{"compound": "ZnIn2S2Se2", "space_group": "P1", "system": "at 8 GPa", "method": "GGA-PBEsol", "lowest optical phonon at the zone centre (negative if imaginary) [cm⁻¹]": 67.48}
{"compound": "Mg5CdS6", "space_group": "C2/m", "method": "r2SCAN meta-GGA", "lowest optical phonon at the zone centre (negative if imaginary) [cm⁻¹]": 102.8, "mean lattice thermal conductivity at 300 K [W/(m K)]": 4.600, "mean lattice thermal conductivity at 300 K with a single isotope of each element [W/(m K)]": 4.660}
{"compound": "Ti2Cu2GeSiSb2", "space_group": "#115", "method": "HSE06 hybrid DFT", "lowest optical phonon at the zone centre (negative if imaginary) [cm⁻¹]": 86.34}
{"compound": "strontium hexafluorogermanate", "space_group": "#148", "method": "DFT-LDA", "remark": "doubtful: it relaxed to a cell whose proportions differ from the given one's by over 8%", "lowest optical phonon at the zone centre (negative if imaginary) [cm⁻¹]": 98.69}
{"compound": "Cd3ZnSe3Te", "space_group": "#156", "method": "GGA-PBEsol", "lowest optical phonon at the zone centre (negative if imaginary) [cm⁻¹]": 27.28, "mean lattice thermal conductivity at 300 K [W/(m K)]": 6.136, "lattice thermal conductivity across the c axis at 300 K [W/(m K)]": 6.385, "mean lattice thermal conductivity at 300 K with a single isotope of each element [W/(m K)]": 6.254}
{"compound": "Ni2AuSn2", "space_group": "#156", "method": "MACE-MPA-0 (machine-learned potential)", "lowest optical phonon at the zone centre (negative if imaginary) [cm⁻¹]": 69.01}
{"compound": "Mg2HgZnS4", "space_group": "#156", "system": "at 2 GPa", "method": "r2SCAN meta-GGA", "lowest optical phonon at the zone centre (negative if imaginary) [cm⁻¹]": 25.38, "mean electronic relative permittivity": 5.038, "long-wavelength refractive index (mean over directions)": 2.244}
{"compound": "VFeCoGa", "space_group": "F-43m", "method": "SevenNet-0 (machine-learned potential)", "lowest optical phonon at the zone centre (negative if imaginary) [cm⁻¹]": 62.40}
{"compound": "BiGaO3", "space_group": "#8", "system": "at 9 GPa", "method": "GGA-PBEsol", "lowest optical phonon at the zone centre (negative if imaginary) [cm⁻¹]": 54.94, "mean electronic relative permittivity": 6.081, "long-wavelength refractive index (mean over directions)": 2.466}
{"compound": "NiAu2F8", "space_group": "#12", "method": "rVV10", "lowest optical phonon at the zone centre (negative if imaginary) [cm⁻¹]": 13.14}
{"compound": "Ta5Ru", "space_group": "#65", "system": "+4.5% uniaxial strain along [100]", "method": "r2SCAN meta-GGA", "lowest optical phonon at the zone centre (negative if imaginary) [cm⁻¹]": 102.9}
{"compound": "Zr2PdSb3", "space_group": "#115", "method": "r2SCAN meta-GGA", "lowest optical phonon at the zone centre (negative if imaginary) [cm⁻¹]": 60.68}
{"compound": "Cs5AgCl4", "space_group": "#139", "system": "+1.6% uniaxial strain along [001], other dimensions held", "method": "GGA-PBEsol", "lowest optical phonon at the zone centre (negative if imaginary) [cm⁻¹]": 16.34}
{"compound": "Be3Zn3SeTe5", "space_group": "P3m1", "method": "PET-MAD-S 1.6 (machine-learned potential)", "lowest optical phonon at the zone centre (negative if imaginary) [cm⁻¹]": 32.88, "mean lattice thermal conductivity at 300 K [W/(m K)]": 15.05, "lattice thermal conductivity across the c axis at 300 K [W/(m K)]": 17.66, "lattice thermal conductivity along the c axis at 300 K [W/(m K)]": 9.829, "mean lattice thermal conductivity at 300 K with a single isotope of each element [W/(m K)]": 15.97}
{"compound": "Nb2CuSn", "space_group": "#123", "method": "HSE06 hybrid DFT", "lowest optical phonon at the zone centre (negative if imaginary) [cm⁻¹]": 133.2}
{"compound": "NbTi3Sb2P2", "space_group": "#156", "system": "+3% uniaxial strain along [0001], other dimensions held", "method": "PET-OMat-S (machine-learned potential)", "lowest optical phonon at the zone centre (negative if imaginary) [cm⁻¹]": 85.47}